Computed values

1. theta-NTa (space group P-6m2, #187): r²SCAN cell volume (Z = 1) 21.54 Å³, volume per atom 10.77 Å³
2. orthorhombic Ba4O10Ti3 (space group Fmm2, #42): r²SCAN cell volume (Z = 4) 951.3 Å³
3. tetragonal MoNb3 (space group P4/mmm, #123): HSEsol cell volume 67.04 Å³, number of atoms in the cell 4, volume per atom 16.76 Å³
4. alpha-CW: r²SCAN cell volume 20.83 Å³, number of formula units Z 1
5. orthorhombic CaI3Rb (space group Pnma, #62): r²SCAN cell volume (20 atoms) 875.6 Å³, volume per atom 43.78 Å³
6. monoclinic CaO3Pb (space group C2/m, #12): MACE-MPA-0+D3(BJ) (machine-learned potential) cell volume (Z = 4) 307.6 Å³
7. rhombohedral CuTa (space group R-3m, #166): EAM (force field) cell volume (hexagonal axes, 6 atoms) 85.91 Å³
8. hexagonal Ba2CrO6Ru (space group P-6m2, #187): r²SCAN cell volume (Z = 2) 267.2 Å³